Simulation summary

Cd3TeO6 in R-3
functional: r²SCAN with spin–orbit coupling
remark: The undoped crystal's own electrons and holes change the coefficient by 10 μV/K or more up to 10¹⁸ per cm³ at 900 K, and the second set's often at heavier doping and lower temperature too. Those values hang on the gap, and on giving electrons and holes the same relaxation time. r2SCAN usually makes a gap too narrow. HSE06 gives these bands a gap of 2.44 eV
undoped Seebeck coefficient (900 K): -665 μV/K

Sc2Ir3Si in R-3m
functional: r²SCAN
shear modulus: 95.2 GPa
Young's modulus: 248 GPa
Poisson ratio: 0.30
density: 12.1 g/cm³
hydrostatic bulk modulus: 212 GPa
universal anisotropy index: 0.76